Calculated properties

| Compound | Space group | Case | Method | Remark | Result |
|---|---|---|---|---|---|
| Mn3Fe | Pmmm | - | DFT (r2SCAN) | - | atomic volume 13.2 Å^3/atom |
| Rb2MnS3 | Cmce | - | r2SCAN+rVV10 | - | E_form -1.10 eV atom⁻¹ |
| AlGeTe | R-3m | (0001) surface | r2SCAN+rVV10 | - | surface ionization energy 5.02 eV |
| MgAl2GeO6 | P-3m1 | -2.4% biaxial strain in the (0001) plane, other dimensions held | rev-vdW-DF2 | doubtful: the gap is so narrow that the bands may be inverted | hole effective mass m_h* harmonically averaged over directions 1.122 m_e |
| SrV2O5 | Pmmn | - | Meep, on r2SCAN+U with the gap of HSE06 | - | wire grid polarizer contrast ratio at 193 nm 16.8 dB; pass-axis transmittance of the wire grid at 193 nm 28 % |
| C8H10K4O13 | C2 | hole carriers | HSE06 + spin-orbit coupling | The holes are so heavy that they may hop rather than move in bands, which the calculation assumes | peak thermoelectric power factor per relaxation time at 300 K 4.7 ×10¹⁰ W/(m K² s); peak thermoelectric power factor per relaxation time at 600 K 5.3 ×10¹⁰ W/(m K² s); peak thermoelectric power factor per relaxation time at 900 K 5.0 ×10¹⁰ W/(m K² s) |
| BaThP2 | R-3m | - | hybrid DFT (HSE06) | - | calculated VBM–CBM gap 0.81 eV |
| La2Ni2Pd5In | P4/mbm | - | DFT (r2SCAN) | - | shortest Ni–Pd bond length 2.60 Å; shortest La–Ni bond length 2.67 Å; shortest Pd–In bond length 2.89 Å |
| Na2MgSi5O12 clinopyroxene | - | Al_Mg center | DD-RSH-CAM | further charges may be stable | trap level E_t − E_v (+/0) 8.35 eV; trap depth E_c − E_t (+/0) 1.09 eV; trap level E_t − E_v (0/-) 8.91 eV; trap depth E_c − E_t (0/-) 0.53 eV |
| GaSnTaO6 | P-31c | - | DFT (r2SCAN) | - | per-atom electron population of the occupied Sn(5p) states 0.9; normalized first moment of the occupied Sn 5p projected density of states about the VBM -4.09 eV; per-atom electron population of the occupied Ta(5d) states 2.3; normalized first moment of the occupied Ta 5d projected density of states about the VBM -3.71 eV; per-atom electron population of the occupied O(2p) states 4.9; normalized first moment of the occupied O 2p projected density of states about the VBM -2.32 eV |
| δ-ZnCl2 | - | - | r2SCAN+rVV10 and r2SCAN | signs depend on the cell's orientation | piezoelectric strain constant d15 -18.8 pC/N; piezoelectric strain constant d24 -10.4 pC/N; piezoelectric strain constant d31 1.2 pC/N; piezoelectric strain constant d32 -11.8 pC/N; piezoelectric strain constant d33 9.5 pC/N |
| Ag2FeSbO6 | P21/c | - | r2SCAN+U | - | net spin moment 0.00 μB per atom |
| Rh2WO6 | P42/mnm | - | r2SCAN + spin-orbit coupling | The undoped crystal's own electrons and holes change the coefficient by 10 μV/K or more up to 10²⁰ per cm³ at 300 K, up to 10²¹ at 600 K and up to 10²¹ at 900 K, and the second set's often at heavier doping and lower temperature too. Those values, of which some even have their sign reversed, hang on the gap, and on giving electrons and holes the same relaxation time. r2SCAN usually makes a gap too narrow. HSE06 gives these bands a gap of 1.21 eV | intrinsic thermopower at 300 K with a scattering rate proportional to the density of states -119 μV/K; intrinsic thermopower at 600 K with a scattering rate proportional to the density of states -91 μV/K; intrinsic thermopower at 900 K with a scattering rate proportional to the density of states -76 μV/K |
| melt-quenched amorphous O0.6667Zr0.3333 | - | Ag_Zr center, mean over sites | hybrid DFT (HSE06) | this method missed its lab check; a learned potential made the glass | vertical transition level (0 → -1) relative to the valence band maximum 2.31 eV; E_c − E_vert(0→-1) 2.90 eV; vertical transition level (-1 → -2) relative to the valence band maximum 3.25 eV; E_c − E_vert(-1→-2) 1.96 eV; vertical transition level (-2 → -1) relative to the valence band maximum 0.72 eV; E_c − E_vert(-2→-1) 4.49 eV |
| Ce2I3Cl3 | P-6 | - | r2SCAN+U | - | N_v at 300 K 4.2e+20 per cm³; ΔE to next VB (same spin) 0.01 eV; splitting between the highest spin-up and highest spin-down valence states 0.37 eV |
| HfZrNb4 | F-43m | - | DFT (r2SCAN) | - | atomic volume 20.0 Å^3/atom |